First-principles data

[r2SCAN meta-GGA] PdTcF6 (space group #148): conventional cell volume (hexagonal axes) = 321.8 Å³, number of atoms in the cell = 24
[r2SCAN+U+rVV10] Cs3TiCl6 (space group C2/c): conventional cell volume = 2570 Å³, number of formula units Z = 8
[HSE06 hybrid DFT] YScS3 (space group #62): conventional cell volume = 424.0 Å³, number of atoms in the cell = 20
[MACE-MPA-0 (machine-learned potential)] BaPtZn3 (space group #221): conventional cell volume = 122.1 Å³, number of formula units Z = 1
[r2SCAN+rVV10] KCu4S3 (space group #63): conventional cell volume = 578.9 Å³, number of formula units Z = 4
[r2SCAN meta-GGA] BaEuCu2Ga4 (space group #38): conventional cell volume = 343.3 Å³, number of formula units Z = 2
[GGA-PBEsol] In3Al2As3Sb2 (space group #160): conventional cell volume (hexagonal axes) = 855.1 Å³, number of formula units Z = 3
[PET-OMAD-S (machine-learned potential)] InAl2N2P (space group #156): conventional cell volume (6 atoms) = 90.93 Å³
[r2SCAN+U+rVV10] CuTa2O6 (space group #65): conventional cell volume (36 atoms) = 417.2 Å³
[MACE-MPA-0 (machine-learned potential)] SrPbZrNbO6 (space group #10): conventional cell volume = 141.2 Å³, number of atoms in the cell = 10
[r2SCAN meta-GGA] L12 NiPt3 (space group Pm-3m): conventional cell volume = 57.17 Å³, number of formula units Z = 1
[r2SCAN meta-GGA] CoCuAl3 (space group P3m1): conventional cell volume (5 atoms) = 69.32 Å³
[r2SCAN meta-GGA] LaGa2 (space group #191): conventional cell volume = 71.76 Å³, number of atoms in the cell = 3, volume per atom = 23.92 Å³
[r2SCAN meta-GGA] Bi3TaO7 (space group #2): conventional cell volume (22 atoms) = 328.7 Å³
[SevenNet-l3i5 (machine-learned potential)] HfMoN2 (space group #187): conventional cell volume = 44.16 Å³, number of atoms in the cell = 4
[SevenNet-l3i5 (machine-learned potential)] Al2PbSnO6 (space group #123): conventional cell volume (Z = 1) = 139.9 Å³
[r2SCAN meta-GGA] MgHg5Te6 (space group #156): conventional cell volume (12 atoms) = 423.7 Å³
[r2SCAN meta-GGA] SrTh4O9 (space group #82): conventional cell volume = 449.1 Å³, number of formula units Z = 2
[GGA-PBEsol] Ga8P3As5 (space group #3): conventional cell volume (16 atoms) = 346.3 Å³, volume per atom = 21.64 Å³
[r2SCAN meta-GGA] CaC (space group #71): conventional cell volume (8 atoms) = 139.4 Å³
[PET-MAD-S 1.6+D3(BJ) (machine-learned potential)] SrCaAsBr (space group #160): conventional cell volume (hexagonal axes) = 360.1 Å³, number of formula units Z = 3
[SOGGA] V2Ru3Ir3 (space group #166): conventional cell volume (hexagonal axes, 24 atoms) = 320.4 Å³
[HSEsol] NaCuAl2Te4 (space group I-4): conventional cell volume = 478.4 Å³, number of formula units Z = 2
[PBE+U] K2Ni4O7 (space group #162): conventional cell volume = 155.9 Å³, number of atoms in the cell = 13, volume per atom = 11.99 Å³
[GGA-PBE] δ-WN: conventional cell volume = 20.52 Å³, number of formula units Z = 1
[r2SCAN meta-GGA] Sc2C (space group P63/mmc): conventional cell volume (Z = 2) = 108.0 Å³, volume per atom = 17.99 Å³
[GGA-PBEsol] C4Si (space group R3m): conventional cell volume (hexagonal axes, Z = 6) = 225.9 Å³
[BLYP+D3] 8H-ZnS: conventional cell volume = 314.3 Å³, number of atoms in the cell = 16, volume per atom = 19.64 Å³
[GGA-PBEsol] CsMgAgSe2 (space group #67): conventional cell volume (20 atoms) = 582.0 Å³
[r2SCAN meta-GGA] Ti5CuSb3 (space group #193): conventional cell volume = 314.6 Å³, number of atoms in the cell = 18
[r2SCAN meta-GGA] NaNiAsH (space group #187): conventional cell volume = 50.60 Å³, number of atoms in the cell = 4
[r2SCAN+D3(BJ)-ATM] Mg2PtSi (space group #194): conventional cell volume = 133.2 Å³, number of atoms in the cell = 8